Mg3Mn4Al2 [P-1] by PBE => unit cell volume (Z = 2) 286.2 Å³
Heusler TiNi2Ga by PET-OMAD-S (machine-learned potential) => unit cell volume (16 atoms) 196.3 Å³